Computed values

| formula | symmetry | theory | remark | result |
|---|---|---|---|---|
| potassium phosphide (K3P) | P6_3/mmc | GGA-PBEsol | - | conventional cell volume 274.1 Å³; number of atoms in the cell 8; volume per atom 34.27 Å³ |
| ordered Sr0.5Ca0.5MgCoGa2 | P4/mmm | MACE-MPA-0 (machine-learned potential) | - | conventional cell volume (10 atoms) 208.2 Å³ |
| BiPd6Li | P4/mmm | r²SCAN | - | conventional cell volume (Z = 1) 126.7 Å³ |
| MgDy | Pm-3m | MACE-MPA-0 (machine-learned potential) | - | conventional cell volume 54.67 Å³; number of formula units Z 1 |
| ordered Cd0.25Zn0.75Te0.5Se0.5 | Pmm2 | Stillinger-Weber (force field) | - | conventional cell volume (8 atoms) 214.0 Å³ |
| NiNb2 | I4/mcm | HSE06 | - | conventional cell volume 185.0 Å³; number of atoms in the cell 12 |
| Gd2Ca2O5 | C2/m | r²SCAN | - | conventional cell volume 281.9 Å³; number of atoms in the cell 18 |
| ordered AuTe0.5Se0.5 | Cmc2_1 | PET-MAD-S 1.6 (machine-learned potential) | - | conventional cell volume (16 atoms) 424.4 Å³ |
| ordered Ba0.5Sr0.5HfO3 | P4/mmm | LAK | - | conventional cell volume (10 atoms) 144.2 Å³; volume per atom 14.42 Å³ |
| Ni4ZnO5 | C2/m | r2SCAN+U | - | conventional cell volume 185.2 Å³; number of atoms in the cell 20 |
| Co2CeGeN | Cmcm | r²SCAN | - | conventional cell volume 276.2 Å³; number of formula units Z 4 |
| CsAuBr2 | P4/nmm | PET-OMAD-S (machine-learned potential) | - | conventional cell volume 265.6 Å³; number of atoms in the cell 8 |
| SnPt2U | P6_3/mmc | HSE06 | doubtful | conventional cell volume 175.4 Å³; number of formula units Z 2 |
| AlZr4N3 | Pm-3m | TM | - | conventional cell volume (8 atoms) 112.3 Å³ |
| Sr4Zn3Sb8 | I-42m | r2SCAN+rVV10 | - | conventional cell volume 862.5 Å³; number of formula units Z 2; volume per atom 28.75 Å³ |
| BaCa2Zn2CdSn | R3m | PET-OMAD-S (machine-learned potential) | - | conventional cell volume (hexagonal axes) 588.7 Å³; number of atoms in the cell 21 |
| VMn3Na3Se8 | R-3m | r²SCAN | - | conventional cell volume (hexagonal axes, Z = 3) 1003 Å³ |
| Ce2CoIr3B4C2 | C222 | GGA-PBEsol | - | conventional cell volume (Z = 2) 289.7 Å³ |
| PdLiRbF6 | P312 | GGA-PBEsol | - | conventional cell volume (Z = 1) 146.3 Å³ |
| Tl3MgIn3Br8 | R-3m | r2SCAN+rVV10 | - | conventional cell volume (hexagonal axes, 45 atoms) 1654 Å³; volume per atom 36.75 Å³ |
| In6P5As | P-4m2 | GGA-PBEsol | - | conventional cell volume (Z = 1) 309.5 Å³ |
| In2Pt | Fm-3m | r²SCAN | - | conventional cell volume 263.2 Å³; number of formula units Z 4 |
| GaCuCa2 | Fm-3m | vdW-DF3-opt1 | - | conventional cell volume (Z = 4) 355.2 Å³ |
| AlAgSiO4 | R3c | PBE0 | - | conventional cell volume (hexagonal axes) 2297 Å³; number of formula units Z 18 |
| CuK4Rb13C18O18N18 | P1 | r²SCAN | - | conventional cell volume (72 atoms) 1153 Å³ |
| Cd2SeS | Pmc2_1 | SevenNet-l3i5+D3(BJ) (machine-learned potential) | - | conventional cell volume 216.1 Å³; number of formula units Z 2; volume per atom 27.02 Å³ |
| CdK2SiSe4 | I-42m | HSE06 | - | conventional cell volume 446.3 Å³; number of formula units Z 2 |
| AlPt2Ta | P4/mmm | LDA | - | conventional cell volume (4 atoms) 58.87 Å³; volume per atom 14.72 Å³ |
| Si7Ge | P-43m | PET-OMat-S (machine-learned potential) | - | conventional cell volume 166.1 Å³; number of formula units Z 1; volume per atom 20.77 Å³ |
| Al4In4AsP5Sb2 | P1 | SevenNet-l3i5+D3(BJ) (machine-learned potential) | - | conventional cell volume 401.3 Å³; number of formula units Z 1 |
| InBiSe3 | P2_1/m | PET-OMat-S+D3(BJ) (machine-learned potential) | - | conventional cell volume (Z = 2) 265.8 Å³ |
| RbLiBr2 | Cmcm | r2SCAN+rVV10 | - | conventional cell volume (16 atoms) 490.4 Å³ |